First-principles data

At the r²SCAN level, Hf4Zr2CN5 [Cm] shows a cell volume (24 atoms) of 284.5 Å³.
At the SevenNet-l3i5+D3(BJ) (machine-learned potential) level, Zn3In2O6 [P3m1] shows a volume of the unit cell of 143.6 Å³, a number of atoms in the cell of 11 and a volume per atom of 13.06 Å³.
At the LDA level, Na2ScSbTe4 [P2/m] shows a unit-cell volume (8 atoms) of 226.5 Å³.
At the rVV10 level, YSCl [Pmmn] shows a unit cell volume (6 atoms) of 160.1 Å³.